When NiFe (#187) is calculated with r2SCAN, the total magnetic moment is 3.35 μB per formula unit.
We ran r2SCAN+rVV10 on KLiMgSe2 (I-4m2) and found that its total spin moment is 0.00 μB per formula unit.
We ran PBE+U on Fe3NiBi8O16 (#5) (remark: another spin order may be lower) and found that its magnetic moment per formula unit is 1.99 μB.
When LiTl2U2S6 (C2/m) is calculated with r2SCAN+rVV10, the magnetic moment per formula unit is 0.00 μB.